First-principles data

| crystal | symmetry | functional | log moment slope with log volume | hydrostatic bulk modulus [GPa] |
|---|---|---|---|---|
| CoNb$_2$B$_2$ | P4/mbm, #127 | r2SCAN meta-GGA | 0.44 | 254 |
| Zn$_4$Ba$_3$Ge$_2$ | C2/m, #12 | r2SCAN meta-GGA | 1.26 | 39.9 |
| Zr3NbCu2 | P4/mmm | r2SCAN meta-GGA | 0.85 | 120 |
| Al$_2$RhTi$_6$ | P$\bar{6}$2m, #189 | r2SCAN meta-GGA | 4.55 | 121 |
| Co$_4$Fe | C2/m, #12 | r2SCAN meta-GGA | 0.43 | 202 |
| Sc2FeInC | P4/mmm | r2SCAN meta-GGA | 0.97 | 110 |
| FeHf$_2$Sc | Cmcm, #63 | r2SCAN meta-GGA | 2.00 | 93.6 |
| Sc4Ni2RuGa | R-3m | r2SCAN meta-GGA | 5.83 | 112 |
| Co$_2$VTi$_3$ | P4/mmm, #123 | r2SCAN meta-GGA | 3.52 | 128 |
| Mn3FeS6 | R-3 | r2SCAN meta-GGA | 0.53 | 55.3 |
| Al$_3$Co$_3$Si | R$\bar{3}$m, #166 | r2SCAN meta-GGA | 1.93 | 172 |
| InCe$_2$Ge$_2$ | P4/mbm, #127 | r2SCAN meta-GGA | 0.69 | 58.6 |